- Zr4SiP3 in #187: DFT (PBEsol) K_0 140 GPa
- MnNbO4 in Pm: r2SCAN+U K_0 104 GPa
- V3Zn6AlGa2 in #12: DFT (PBEsol) K_0 136 GPa
- RbSm2CuS4 in #63: r2SCAN meta-GGA K_0 55 GPa
- Bi2Ge2Te5 in R3m: r2SCAN+rVV10 K_0 31 GPa
- La3Mg2P2Se2 in R-3m: r2SCAN+rVV10 K_0 75 GPa
- Ba6UO8 in #225: r2SCAN+U K_0 70 GPa
- MgCd4O5 in #139: r2SCAN meta-GGA K_0 150 GPa